DFT results

* Al2GaAuLa (space group Imm2): r2SCAN bulk elastic modulus 91 GPa
* InPtMg2Ba (space group I4mm): r2SCAN bulk elastic modulus 47 GPa
* In2Te5 (space group I4/m): r2SCAN bulk elastic modulus 17 GPa
* V7S8 (space group P3121): r2SCAN bulk elastic modulus 92 GPa
* Nb5In4CuO20 (space group P-1): r2SCAN bulk elastic modulus 180 GPa
* LaCa7N3 (space group P3m1): r2SCAN+rVV10 bulk elastic modulus 36 GPa
* Ti5Mn3C (space group P4/mmm): PBEsol bulk elastic modulus 198 GPa
* BF3 (space group P21/c): r2SCAN+rVV10 bulk elastic modulus 11 GPa
* Ni5Pt3Si4 (space group I-42m): r2SCAN bulk elastic modulus 199 GPa
* moganite (SiO2) (space group C2/c): r2SCAN bulk elastic modulus 26 GPa [experiment: SiO2 (amorphous, fused silica): bulk modulus 36.6 GPa]
* B1 CsF, using the r²SCAN-relaxed structure: RPA bulk elastic modulus 27 GPa [experiment: bulk modulus 25 GPa]
* Mn8Ta3Hf (space group P3m1): r2SCAN bulk elastic modulus 100 GPa
* RuNiSrSi2 (space group I-4m2): r2SCAN bulk elastic modulus 81 GPa
* RbCuMgSe2 (space group Cmme): r2SCAN+rVV10 bulk elastic modulus 25 GPa
* murdochite-type MnNi6O8: r2SCAN+U bulk elastic modulus 185 GPa
* La6As2P3Te (space group C2/m): r2SCAN bulk elastic modulus 71 GPa
* ScPtAu2 (space group I4/mmm): r2SCAN bulk elastic modulus 160 GPa
* ZnNa2S2 (space group Ibam): r2SCAN bulk elastic modulus 36 GPa
* AgYTe2 (space group P-421m): r2SCAN bulk elastic modulus 45 GPa
* GaIn2Cu3Se6 (space group C2): r2SCAN bulk elastic modulus 64 GPa
* InAuPt6 (space group P4/mmm): r2SCAN bulk elastic modulus 229 GPa
* Y2IrZn (space group Fm-3m): r2SCAN bulk elastic modulus 101 GPa
* TiZrCSe (space group P-3m1): r2SCAN bulk elastic modulus 163 GPa
* AlZn3Sr2Ge4 (space group P-4m2): r2SCAN bulk elastic modulus 64 GPa
* Fe2MnF8 (space group I-42m): r2SCAN+U bulk elastic modulus 108 GPa
* ZrYP2 (space group R-3m): r2SCAN bulk elastic modulus 115 GPa
* W2Ta2O9 (space group C2/m): r2SCAN+U bulk elastic modulus 202 GPa
* Zr3C2N (space group I4/mmm): r2SCAN bulk elastic modulus 243 GPa
* LiInSi (space group F-43m): r2SCAN+rVV10 bulk elastic modulus 57 GPa
* wurtzite CuH: OFR2 bulk elastic modulus 124 GPa [experiment: bulk modulus 72.5 GPa (298 K, DAC XRD compression)]
* Ga2Co (space group Fddd): r2SCAN bulk elastic modulus 112 GPa
* wurtz-stannite GaCd2AgSe4: r2SCAN+rVV10 bulk elastic modulus 56 GPa